First-principles data

Q: What does HSE06, Reuss's bound, as under hydrostatic pressure give for clinopyroxene calcium magnesium disilicate?
A: The bulk modulus B_0 is 103 GPa.
In the lab, it shows a bulk modulus of 113 GPa (diopside).